First-principles data

DFT (r2SCAN) run on Co4Eu2GeP3 in P4mm, #99 finished: volume per atom = 15.3 Å³/atom
r2SCAN+rVV10 run on Ca2SnSb4 in P-4m2 finished: number of electrons in occupied 5s states per Sn atom = 1.4, tin 5s band centre (filled states only, Fermi level at zero) = -8.13 eV, number of electrons in occupied 5p states per Sn atom = 2.5, number of electrons in occupied 5s states per Sb atom = 1.7, antimony 5s band centre (filled states only, Fermi level at zero) = -9.16 eV, number of electrons in occupied 5p states per Sb atom = 3.8
DFT (r2SCAN) run on CuCoHf4 in P4/mmm, #123 finished: Fermi-level density of states g(EF) in the presence of SOC = 0.64 per eV per atom, cohesive energy per atom with spin-orbit coupling (SOC) = 5.63 eV per atom
r2SCAN+rVV10 run on SnIn2BiTe4 in P2/m, #10 finished: imaginary dielectric function ε2 (interband only) at 3 eV = 17, imaginary dielectric function ε2 (interband only) at 5 eV = 2.8
rVV10 run on Mo3TiSe2Te6 in P3m1, #156, -1% uniaxial strain along [1-100] finished: lowest zone-center optical phonon frequency (negative if imaginary) = 13.35 cm⁻¹
r2SCAN+U run on PuNiNa2O6 in P21/c, #14 finished: electric field gradient (EFG) Vzz at sodium nuclei = -0.73 ×10²¹ V/m², (Vxx − Vyy)/Vzz at the Na site = 0.15, magnitude of the Na quadrupole coupling constant = 1.84 MHz, position of the highest-frequency peak in the sodium NQR spectrum = 0.923 MHz, electric field gradient (EFG) Vzz at nickel nuclei = -1.86 ×10²¹ V/m², (Vxx − Vyy)/Vzz at the Ni site = 0.43
DFT (r2SCAN) run on ZnAu2LaSi in I-4m2, #119 finished: La-5d N(EF) per eV per La atom = 0.80, La-4f N(EF) per eV per La atom = 0.10, Au-5d N(EF) per eV per Au atom = 0.069, Zn-3d N(EF) per eV per Zn atom = 0.008, Si-3p N(EF) per eV per Si atom = 0.26
hybrid DFT (HSE06) run on RhCu3Al6 in P3m1 finished: lowest zone-center optical phonon frequency (negative if imaginary) = 85.36 cm⁻¹
hybrid DFT (HSE06) run on pyrochlore Ti2Lu2O7 (100) surface, a half-occupied layer of Lu2Ti2 termination above O, from the bulk band edges finished: surface electron affinity (EA) = -0.48 eV
DFT (r2SCAN) run on RbBe2BO3F2 (0001) surface in R32, #155 finished: surface ionization potential (IP) = 5.81 eV
r2SCAN+rVV10 with HSE06 band edges run on Sn2CdMgAs4 in I-4, #82, Mg-site Al (AlMg), in the growth that favours it most (remark: further charges may be stable) finished: formation energy with the Fermi level at midgap = 0.03 eV
r2SCAN+rVV10 run on Ba2Ag3Se2S2 in I4/mmm finished: C11 = 116 GPa, C12 = 22.7 GPa, C13 = 36.8 GPa, C33 = 54.3 GPa, C44 = 22.1 GPa, C66 = 9.7 GPa
r2SCAN+rVV10 run on amorphous Ti82Ba18 oxide (remark: a learned potential made the glass) finished: ε∞ = 4.73, static dielectric constant = 29.1
r2SCAN+rVV10 run on C20H16Cl2O4 in P-1, #2 finished: electron DOS effective mass = 6.3 m_0, effective density of states at the conduction band edge at 300 K = 4e+20 cm^-3, E_CB2 − E_CB1 = 1.97 eV, hole effective mass mh* = 18 m_0, effective hole mass for density of states calculations = 13 m_0, Nv at 300 K = 1.2e+21 cm^-3
GFN1-xTB (tight binding) run on SnGe5 in P21/m, #11, +1.5% biaxial strain in the (001) plane, other dimensions held finished: energy relative to the unstrained structure = 5.302 meV/atom, mean in-plane stress σ∥ (positive = tensile) = 2.150 GPa
DFT-PBEsol run on Cs3PS3 in R3m, #160 finished: reciprocal of the direction-averaged inverse hole effective mass = 2.221 m_0